Computed values

Task: estimate the DFT-r2SCAN result for Zr2NiP (space group Amm2).
Answer: Zr 4d projected DOS at the Fermi level (states/eV per Zr atom) 0.90, Ni 3d projected DOS at the Fermi level (states/eV per Ni atom) 0.55 and P 3p projected DOS at the Fermi level (states/eV per P atom) 0.051

Q: What does DFT-r2SCAN give for Ti4VPd (space group C2/m)?
A: The Ti 3d projected DOS at the Fermi level (states/eV per Ti atom) is 0.66, the V 3d projected DOS at the Fermi level (states/eV per V atom) is 0.31 and the Pd 4d projected DOS at the Fermi level (states/eV per Pd atom) is 0.16.

Task: estimate the r2SCAN+rVV10 result for Ni2PTe2 (space group P63/mmc).
Answer: Ni 3d projected DOS at the Fermi level (states/eV per Ni atom) 0.45, P 3p projected DOS at the Fermi level (states/eV per P atom) 0.21, Te 5s projected DOS at the Fermi level (states/eV per Te atom) 0.013 and Te 5p projected DOS at the Fermi level (states/eV per Te atom) 0.58

Task: estimate the DFT-r2SCAN result for MgNiPtGa (space group I-4m2).
Answer: Ni 3d projected DOS at the Fermi level (states/eV per Ni atom) 0.41, Pt 5d projected DOS at the Fermi level (states/eV per Pt atom) 0.17, Ga 4s projected DOS at the Fermi level (states/eV per Ga atom) 0.048 and Ga 4p projected DOS at the Fermi level (states/eV per Ga atom) 0.34

Q: What does DFT-r2SCAN give for Y2Au2In3 (space group C2/m)?
A: The Y 4d projected DOS at the Fermi level (states/eV per Y atom) is 0.66, the Au 5d projected DOS at the Fermi level (states/eV per Au atom) is 0.082, the In 5s projected DOS at the Fermi level (states/eV per In atom) is 0.049 and the In 5p projected DOS at the Fermi level (states/eV per In atom) is 0.33.

Task: estimate the DFT-r2SCAN result for Ba3Au (space group P4/mmm).
Answer: Ba 5d projected DOS at the Fermi level (states/eV per Ba atom) 0.78 and Au 5d projected DOS at the Fermi level (states/eV per Au atom) 0.042

Q: What does DFT-r2SCAN give for Mg5InGa (space group P4/mmm)?
A: The In 5s projected DOS at the Fermi level (states/eV per In atom) is 0.083, the In 5p projected DOS at the Fermi level (states/eV per In atom) is 0.52, the Ga 4s projected DOS at the Fermi level (states/eV per Ga atom) is 0.047 and the Ga 4p projected DOS at the Fermi level (states/eV per Ga atom) is 0.52.

Task: estimate the DFT-r2SCAN result for Sr3Au4 (space group R-3).
Answer: Sr 4d projected DOS at the Fermi level (states/eV per Sr atom) 0.49 and Au 5d projected DOS at the Fermi level (states/eV per Au atom) 0.034

Q: What does DFT-r2SCAN give for V5Ga2C3 (space group R-3m)?
A: The V 3d projected DOS at the Fermi level (states/eV per V atom) is 0.94, the Ga 4s projected DOS at the Fermi level (states/eV per Ga atom) is 0.003, the Ga 4p projected DOS at the Fermi level (states/eV per Ga atom) is 0.078 and the C 2p projected DOS at the Fermi level (states/eV per C atom) is 0.052.

Task: estimate the DFT-r2SCAN result for Ca3Mg2Pt3 (space group P63/mcm).
Answer: Ca 3d projected DOS at the Fermi level (states/eV per Ca atom) 0.24 and Pt 5d projected DOS at the Fermi level (states/eV per Pt atom) 0.12

Q: What does DFT-r2SCAN give for Y5Fe2B6 (space group R-3m)?
A: The Y 4d projected DOS at the Fermi level (states/eV per Y atom) is 0.42, the Fe 3d projected DOS at the Fermi level (states/eV per Fe atom) is 0.89 and the B 2p projected DOS at the Fermi level (states/eV per B atom) is 0.071.

Task: estimate the DFT-r2SCAN result for SrScSn (space group P4/nmm).
Answer: Sr 4d projected DOS at the Fermi level (states/eV per Sr atom) 0.098, Sc 3d projected DOS at the Fermi level (states/eV per Sc atom) 0.27, Sn 5s projected DOS at the Fermi level (states/eV per Sn atom) 0.001 and Sn 5p projected DOS at the Fermi level (states/eV per Sn atom) 0.037

Task: estimate the DFT-r2SCAN result for Mn7Co (space group Im-3m).
Answer: Mn 3d projected DOS at the Fermi level (states/eV per Mn atom) 0.70 and Co 3d projected DOS at the Fermi level (states/eV per Co atom) 0.39

Task: estimate the DFT-r2SCAN result for Rh4AuAl5 (space group P4/mmm).
Answer: Rh 4d projected DOS at the Fermi level (states/eV per Rh atom) 0.33, Au 5d projected DOS at the Fermi level (states/eV per Au atom) 0.071 and Al 3p projected DOS at the Fermi level (states/eV per Al atom) 0.15

Task: estimate the DFT-r2SCAN result for Fe2Ge (space group Pnma).
Answer: Fe 3d projected DOS at the Fermi level (states/eV per Fe atom) 0.73, Ge 4s projected DOS at the Fermi level (states/eV per Ge atom) 0.052 and Ge 4p projected DOS at the Fermi level (states/eV per Ge atom) 0.28

Q: What does DFT-r2SCAN give for EuIn4 (space group C2/m)?
A: The Eu 5d projected DOS at the Fermi level (states/eV per Eu atom) is 0.35, the Eu 4f projected DOS at the Fermi level (states/eV per Eu atom) is 0.20, the In 5s projected DOS at the Fermi level (states/eV per In atom) is 0.072 and the In 5p projected DOS at the Fermi level (states/eV per In atom) is 0.24.

Q: What does DFT-r2SCAN give for Rh2In2Ga (space group Immm)?
A: The Rh 4d projected DOS at the Fermi level (states/eV per Rh atom) is 0.43, the In 5s projected DOS at the Fermi level (states/eV per In atom) is 0.064, the In 5p projected DOS at the Fermi level (states/eV per In atom) is 0.26, the Ga 4s projected DOS at the Fermi level (states/eV per Ga atom) is 0.074 and the Ga 4p projected DOS at the Fermi level (states/eV per Ga atom) is 0.17.

Q: What does DFT-r2SCAN give for Fe3Pt (space group Fm-3m)?
A: The Fe 3d projected DOS at the Fermi level (states/eV per Fe atom) is 0.52 and the Pt 5d projected DOS at the Fermi level (states/eV per Pt atom) is 0.31.

Q: What does DFT-r2SCAN give for SrCu3As2 (space group C2/m)?
A: The Sr 4d projected DOS at the Fermi level (states/eV per Sr atom) is 0.16, the Cu 3d projected DOS at the Fermi level (states/eV per Cu atom) is 0.14, the As 4s projected DOS at the Fermi level (states/eV per As atom) is 0.025 and the As 4p projected DOS at the Fermi level (states/eV per As atom) is 0.43.

Q: What does DFT-r2SCAN give for Ta2SnB (space group P63/mmc)?
A: The Ta 5d projected DOS at the Fermi level (states/eV per Ta atom) is 0.77, the Sn 5s projected DOS at the Fermi level (states/eV per Sn atom) is 0.030, the Sn 5p projected DOS at the Fermi level (states/eV per Sn atom) is 0.21 and the B 2p projected DOS at the Fermi level (states/eV per B atom) is 0.072.

Q: What does DFT-r2SCAN give for NaRu2O4 (space group Pnma)?
A: The Ru 4d projected DOS at the Fermi level (states/eV per Ru atom) is 0.69 and the O 2p projected DOS at the Fermi level (states/eV per O atom) is 0.13.

Q: What does DFT-r2SCAN give for Nb2VW (space group Fm-3m)?
A: The Nb 4d projected DOS at the Fermi level (states/eV per Nb atom) is 0.77, the V 3d projected DOS at the Fermi level (states/eV per V atom) is 1.10 and the W 5d projected DOS at the Fermi level (states/eV per W atom) is 0.51.

Q: What does DFT-r2SCAN give for Mg6Ga10Al (space group P-31m)?
A: The Ga 4s projected DOS at the Fermi level (states/eV per Ga atom) is 0.11, the Ga 4p projected DOS at the Fermi level (states/eV per Ga atom) is 0.40 and the Al 3p projected DOS at the Fermi level (states/eV per Al atom) is 0.28.

Q: What does DFT-r2SCAN give for Ba2ZnGe2 (space group C2/m)?
A: The Ba 5d projected DOS at the Fermi level (states/eV per Ba atom) is 0.041, the Zn 3d projected DOS at the Fermi level (states/eV per Zn atom) is 0.001, the Ge 4s projected DOS at the Fermi level (states/eV per Ge atom) is 0.006 and the Ge 4p projected DOS at the Fermi level (states/eV per Ge atom) is 0.030.